## TbNiIn2 (#63)
PBEsol, Reuss's bound at 300 K results
PBEsol Reuss bulk modulus KR at 300 K: 86.6 GPa

## CaLaTc4Si4 (#123)
PBEsol, Reuss's bound at 300 K results
PBEsol Reuss bulk modulus KR at 300 K: 126.9 GPa